Formula	Space group	Method	Average volume per atom [A^3/atom]
GdNi₄Au	#216	r2SCAN	14.0